First-principles data

| Formula | Space group | Theory | Remark | Total magnetic moment per formula unit [Bohr magnetons] |
|---|---|---|---|---|
| Na6TaNbSe8 | F-43m | hybrid DFT (HSE06) | - | 0.00 |
| Fe7Co4Pt3 | P4/mmm | WC | another spin order may be lower | 28.03 |
| VCl2I2 | Cmmm | r2SCAN+D3(BJ) | another spin order may be lower | 1.0 |
| quaternary Heusler TiFeCoAl | - | DFT (PBE) | - | 0.00 |
| ZnMn3F8 | C222 | r2SCAN+U+rVV10 | the magnetic order is undecided | 5.00 |
| V3MoO6 | R3 | hybrid DFT (HSE06) | doubtful; other calculations of this phase find no net moment | 3.0 |
| Li5Au5Zn6Al4 | I4 | DFT (r2SCAN) | - | 0.00 |
| strontium metasilicate | Pm-3m | r2SCAN+rVV10 | - | 0.00 |
| Ga4Sb3As | P-43m | r2SCAN+rVV10 | - | 0.00 |
| Co2PdPtCu4 | P4mm | LAK | another spin order may be lower | 4.35 |
| RbGeI3 | Pna21 | r2SCAN+rVV10 | - | 0.00 |
| CdZn2Te3 | Cc | r2SCAN+rVV10 | - | 0.00 |
| Sc5Ga3 | P63/mcm | vdW-DF3-opt2 | - | 0.00 |
| V4Fe5Ge | P4/mmm | DFT (r2SCAN) | doubtful; another spin order may be lower | 4.83 |
| CsErS4 | P4/nbm | DFT (r2SCAN) | not the ground state | 2.98 |
| VNiSb | P63/mmc | rMS-RPBEl | other calculations of this phase find no net moment | 1.58 |